Pd5Al2 (C2/c), (001) surface, 7.1 Å film by PBEsol → work function 4.61 eV
Mg₃Ag (111) surface (No. 221) by PBEsol → work function 3.98 eV
La₂MgCo (100) surface (No. 12), terminated by Mg over Mg by r2SCAN → work function 3.44 eV
Li₂LaTa₂O₇ (103) surface (No. 139), terminated by O over Li, O and TaO by r2SCAN → work function 2.63 eV
Sr₁₀Bi₄O₃ (001) surface (No. 139), terminated by SrBi over Sr₂O by r2SCAN+rVV10 → work function 2.01 eV
HoGa₂ (112̄1) surface (No. 191) by r2SCAN → work function 4.07 eV
MgCuAs (100) surface (No. 216) by r2SCAN → work function 3.81 eV
EuRhSi₃ (101) surface (No. 107), terminated by a half-occupied layer of Eu over Si by r2SCAN → work function 3.09 eV
IrNi₃CuAl₅ (110) surface (No. 99), 4.1 Å slab by HISS → work function 4.85 eV
La₄Ni₃O₁₀ (103) surface (No. 139), terminated by O over NiO by r2SCAN → work function 4.77 eV
La₂NiIrZn₄ (001) surface (No. 38), terminated by La over 2 Zn by r2SCAN → work function 2.55 eV
Mn₂Fe₂₁B₆ (100) surface (No. 225) by r2SCAN → work function 4.19 eV
CoAu₃Al₆ (112̄0) surface (No. 156), 6.3 Å slab by BEEF-vdW → work function 4.79 eV
tetragonal Mn₃Ge (101) surface, terminated by a half-occupied layer of Mn over Mn and Mn by r2SCAN → work function 4.04 eV
EuAu₃(CN)₆·3H₂O (101̄0) surface (No. 193), terminated by a half-occupied layer of Au over 2 H by r2SCAN+rVV10 → work function 6.01 eV
CrGa₄ (110) surface (No. 229), terminated by CrGa₂ over 2 Ga by r2SCAN → work function 4.27 eV